Calculated properties

1. Be1 Mg1 O2 (I-42d, #122): r2SCAN volume of the conventional unit cell 144.5 Å³, number of atoms in the cell 16, volume per atom 9.030 Å³